DFT results

| crystal | space group | functional | absorption cross section per unit volume of a small sphere in water from 400 to 700 nm [μm²/μm³] | absorption cross section per unit volume of a small sphere in water from 700 to 1350 nm [μm²/μm³] |
|---|---|---|---|---|
| barium nickel arsenide BaNiAs2 | #63 | r²SCAN | 20 | 8.0 |
| La2GeN | #63 | r²SCAN | 14 | 7.4 |
| Pd3Au2In2 | C2/m | r²SCAN | 24 | 4.8 |
| Zr4In intermetallic | #74 | r²SCAN | 14 | 4.9 |
| Zr2InAl2 intermetallic | #127 | r²SCAN | 12 | 5.1 |
| lanthanum scandium antimonide La3ScSb5 | #193 | r2SCAN+rVV10 | 13 | 5.0 |
| Mg5Pd4Cu intermetallic | #123 | r²SCAN | 29 | 2.3 |
| Ca12Bi4N3Se | #229 | r2SCAN+rVV10 | 6.4 | 2.9 |
| MgNiIrZn | F-43m | r²SCAN | 20 | 4.9 |
| lutetium iridium germanide Lu4Ir7Ge6 | #229 | r²SCAN | 7.5 | 3.0 |
| ZnSc4N2S | P-6m2 | r²SCAN | 20 | 12 |
| Co2PdPt3 | P4/mmm | r²SCAN | 12 | 3.0 |
| L12 Pt3Zn | Pm-3m | r²SCAN | 14 | 3.9 |
| titanium iron boride Ti3FeB7 | #63 | r²SCAN | 13 | 5.3 |
| Nb14RhPd intermetallic | #65 | r²SCAN | 13 | 3.0 |
| barium nickel nitride BaNi2N4 | #65 | r²SCAN | 21 | 8.2 |
| BaAg10Ga2 intermetallic | #69 | r²SCAN | 23 | 2.6 |
| gadolinium silver silicide GdAg2Si2 | #139 | r²SCAN | 16 | 7.1 |
| Y3AgAl3Sn2 intermetallic | #189 | r²SCAN | 13 | 3.8 |
| vanadium rhodium silicide V6RhSi | #200 | r²SCAN | 11 | 2.4 |
| LaNiAg intermetallic | #63 | r²SCAN | 19 | 5.6 |
| yttrium bismuth antimonide Y6Bi5Sb | #12 | r2SCAN+rVV10 | 12 | 4.1 |
| LaMn2Al9 intermetallic | #191 | r²SCAN | 12 | 3.7 |
| VRh2Zn | Fm-3m | r²SCAN | 7.5 | 3.9 |